r²SCAN predicts that KBiTe2O8 (C2/c) has an electrons per atom (filled shells, Te 5s) of 0.7, a band centre from the valence band top (filled shells, Te 5s) of -10.00 eV, an electrons per atom (filled shells, Te 5p) of 1.3, a band centre from the valence band top (filled shells, Te 5p) of -5.73 eV, an electrons per atom (filled shells, O 2p) of 5.0 and a band centre from the valence band top (filled shells, O 2p) of -2.63 eV.
r²SCAN gives Y3Mg3RhCuAl (P-6) a shear modulus of 27.4 GPa, a Young's modulus of 72.1 GPa, a Poisson ratio of 0.31, a density of 4.47 g/cm³, a hydrostatic bulk modulus of 64.1 GPa and a universal anisotropy index of 1.2.